DFT results

When AgPtZr₆ (Pm3̄) is calculated with EAM (force field), the polycrystalline longitudinal sound velocity is 3.959 km/s, the speed of sound (shear waves, polycrystal) is 1.499 km/s and the elastic-constant Debye temperature TD is 181.2 K. We ran r2SCAN on HfNiBaS₃ (Cmcm) and found that its total solar absorptance of an opaque surface is 65 %, its visible transmittance T_vis at a film thickness of 10 nm is 36 %, its bandwidth of hyperbolic dispersion is 0.00 eV and its ⟨ε2^inter⟩ (800–2500 nm) is 4.2.